Task: estimate the r2SCAN+rVV10 result for amorphous Hf54Al35Mg11 oxide (remark: a learned potential made the glass).
Answer: density 7.110 g/cm³, Young's modulus 144.248 GPa, mean coordination of the cations 5.545, mean bond length 2.014 Å and formation energy -3.500 eV/atom